{"compound": "dysprosium gallium oxide (Dy3GaO6)", "space_group": "Cmc21", "method": "DFT (r2SCAN)", "remark": "4f levels left out", "upper bound on the polarization switching barrier [meV per atom]": 223, "upper bound on the polar well depth [meV per atom]": 223, "intrinsic coercive field E_c (upper bound) [MV/cm]": 195, "energy of the nonpolar reference structure relative to the polar phase [meV per atom]": 223}
{"compound": "SrSi6N8", "space_group": "Imm2", "method": "DFT (r2SCAN)", "upper bound on the polarization switching barrier [meV per atom]": 383, "intrinsic coercive field E_c (upper bound) [MV/cm]": 75.2, "energy of the nonpolar reference structure relative to the polar phase [meV per atom]": 383}
{"compound": "Ag2SbBS4", "space_group": "Pmn21", "method": "DFT (r2SCAN)", "upper bound on the polarization switching barrier [meV per atom]": 106, "upper bound on the polar well depth [meV per atom]": 106, "intrinsic coercive field E_c (upper bound) [MV/cm]": 28.6, "energy of the nonpolar reference structure relative to the polar phase [meV per atom]": 106}
{"compound": "CsNa2Be6(BO3)5", "space_group": "C2", "method": "DFT (r2SCAN)", "upper bound on the polarization switching barrier [meV per atom]": 307, "intrinsic coercive field E_c (upper bound) [MV/cm]": 146, "energy of the nonpolar reference structure relative to the polar phase [meV per atom]": 307}